Calculated properties

Q: What does r²SCAN give for the Y-Pt-In-Ga compound Y2Pt10In3Ga in Amm2?
A: The unit-cell volume is 548.1 Å³ and the number of formula units Z is 2.

Q: What does r2SCAN+rVV10 give for RbKSnSeS2 in P-1?
A: The cell volume (Z = 2) is 382.0 Å³.

Task: estimate the r2SCAN+rVV10 result for the Sr-Pd-Bi compound SrPdBi2 in Immm.
Answer: conventional cell volume 907.2 Å³ and number of formula units Z 8

Q: What does optPBE-vdW give for HgPb3Se3Te in R3m?
A: The cell volume (hexagonal axes) is 798.9 Å³ and the number of atoms in the cell is 24.

Task: estimate the HSE06 result for the lutetium magnesium tantalum oxide LuMg2TaO6 in R3.
Answer: volume of the conventional unit cell (hexagonal axes) 344.1 Å³ and number of atoms in the cell 30

Task: estimate the PBEsol result for the lanthanum yttrium scandium oxide LaYSc2O6 in P4/mmm.
Answer: volume of the unit cell 128.1 Å³ and number of formula units Z 1

Task: estimate the GAM result for the indium aluminum arsenide In4AlAs5 in I-4m2.
Answer: conventional cell volume (20 atoms) 588.5 Å³

Task: estimate the r²SCAN result for the Mg-Cu-Al compound MgCuAl in Imma.
Answer: cell volume 186.8 Å³ and number of formula units Z 4

Q: What does PBE give for the cobalt chloride CoCl2 in P4_2/mnm?
A: The cell volume (6 atoms) is 119.8 Å³.

Task: estimate the PET-OMat-S (machine-learned potential) result for CrCoAs in P4/nmm.
Answer: conventional cell volume (6 atoms) 78.12 Å³ and volume per atom 13.02 Å³

Q: What does r²SCAN give for Pd4Pt5Sn4 in I4/m?
A: The unit cell volume (Z = 2) is 436.8 Å³ and the volume per atom is 16.80 Å³.

Task: estimate the SCAN result for Al2B3N5 in I-4m2.
Answer: unit cell volume (Z = 2) 150.5 Å³

Task: estimate the PBEsol result for A15 Zr3Sn in Pm-3n.
Answer: volume of the conventional unit cell 172.5 Å³ and number of atoms in the cell 8

Task: estimate the r2SCAN+rVV10 result for W2Sn2Te3S5 in P1 (remark: doubtful: the cells may differ in a second way, such as a distortion that only some of them made, so their differences needn't come from the stated change).
Answer: cell volume 294.9 Å³ and number of formula units Z 1

Task: estimate the HSE06 result for Ca2CoZnO2S2 in P3m1.
Answer: unit-cell volume (Z = 1) 138.9 Å³ and volume per atom 17.36 Å³

Task: estimate the PBE result for V2B2As in P-6m2.
Answer: cell volume V (5 atoms) 52.65 Å³

Q: What does r2SCAN+D4 give for Sb4O5F2 in P2_1/c?
A: The cell volume (22 atoms) is 396.0 Å³.

Task: estimate the r²SCAN result for Sr3Ca(O2)4 in P4/mmm.
Answer: unit cell volume 161.8 Å³ and number of formula units Z 1

Task: estimate the PET-OMat-S+D3(BJ) (machine-learned potential) result for laitakarite (Bi4Se3).
Answer: unit cell volume (hexagonal axes) 627.1 Å³ and number of formula units Z 3

Q: What does optB88-vdW give for PbZn3STe3 in R3m?
A: The unit cell volume (hexagonal axes) is 725.9 Å³ and the number of formula units Z is 3.

Task: estimate the r²SCAN result for Pd3PtCu3 in R-3.
Answer: unit cell volume (hexagonal axes) 571.2 Å³, number of atoms in the cell 42 and volume per atom 13.60 Å³

Q: What does r²SCAN give for CaYAlO4 in Aem2?
A: The volume of the unit cell is 314.4 Å³ and the number of atoms in the cell is 28.

Q: What does SevenNet-l3i5 (machine-learned potential) give for BiAlO3 in R-3c?
A: The volume of the conventional unit cell (hexagonal axes) is 330.7 Å³, the number of atoms in the cell is 30 and the volume per atom is 11.02 Å³.

Q: What does BLYP give for HfZrO4 in P-4m2?
A: The volume of the conventional unit cell (6 atoms) is 71.41 Å³.

Q: What does r²SCAN give for the iron vanadium sulfide FeVS2 in P-3m1?
A: The volume of the unit cell (4 atoms) is 62.64 Å³ and the volume per atom is 15.66 Å³.

Q: What does PBE+D3(BJ) give for the tungsten titanium selenide WTiSe4 in P-6m2?
A: The unit cell volume (Z = 1) is 122.2 Å³.

Q: What does r²SCAN give for YTiP in P4/nmm?
A: The conventional cell volume (Z = 2) is 113.7 Å³.

Q: What does TPSS give for rock-salt CdSe?
A: The unit cell volume (Z = 4) is 186.8 Å³.

Q: What does optB86b-vdW give for alpha-Mg3Bi2 in P-3m1?
A: The unit-cell volume (5 atoms) is 140.7 Å³.

Task: estimate the MACE-MPA-0 (machine-learned potential) result for SnC2O6 in C222 (remark: doubtful: it relaxed to a cell whose proportions differ from the given one's by over 8%).
Answer: unit-cell volume 218.9 Å³ and number of formula units Z 2

Task: estimate the WC result for the Ca-Pt compound CaPt5 in P6/mmm.
Answer: volume of the conventional unit cell 107.9 Å³ and number of atoms in the cell 6

Task: estimate the PET-OMat-S (machine-learned potential) result for NbSiBi in P4/nmm.
Answer: unit cell volume (Z = 2) 119.6 Å³